4H-silicon carbide, hydrogen at an interstitial site paired with hydrogen at an interstitial site; DFT-HSE06; metastable (−/2−) thermodynamic transition level above the valence band edge: 1.57 eV; metastable (−/2−) thermodynamic transition level below the conduction band edge: 1.57 eV
α-quartz silica, nitrogen replacing oxygen paired with copper at an interstitial site; DFT-HSE06 (remark: the host may rearrange around N_O–Cu_i(-2)); metastable (−/2−) thermodynamic transition level above the valence band edge: 6.19 eV; metastable (−/2−) thermodynamic transition level below the conduction band edge: 1.59 eV
sinoite (disilicon dinitride oxide), boron replacing silicon paired with hydrogen at an interstitial site; DFT-r2SCAN (remark: B_Si–H_i(-2) is lower with its parts further apart); metastable (−/2−) thermodynamic transition level above the valence band edge: 3.32 eV
β-silicon nitride, germanium replacing silicon paired with titanium replacing silicon; DFT-HSE06 (remark: Ge_Si–Ti_Si(-3) has rearranged away from the named sites; some electrons of Ge_Si–Ti_Si(-3) may be the host's own); metastable (2−/3−) thermodynamic transition level above the valence band edge: 4.70 eV; metastable (2−/3−) thermodynamic transition level below the conduction band edge: 1.08 eV
monoclinic HfO2 (P21/c), Mg on Hf's site next to Sr on Hf's site; DFT-HSE06 (remark: Mg_Hf–Sr_Hf(-4) may not be converged); metastable (3−/4−) thermodynamic transition level above the valence band edge: 2.29 eV; metastable (3−/4−) thermodynamic transition level below the conduction band edge: 3.40 eV
sapphire (aluminum oxide), carbon replacing aluminum paired with hydrogen at an interstitial site; DFT-r2SCAN (remark: C_Al–H_i(-2) has rearranged away from the named sites); metastable (−/2−) thermodynamic transition level above the valence band edge: 4.92 eV
monoclinic ZrO2 (P21/c), Ba on Zr's site; PBE0 (remark: the host may rearrange around Ba_Zr(0)); metastable acceptor ionization energy (0/−): 2.11 eV
A-type lanthana, nitrogen replacing oxygen; DFT-r2SCAN (remark: N_O(+4) may not be converged; N_O(+3) may not be converged); metastable (4+/3+) thermodynamic transition level above the valence band edge: 0.91 eV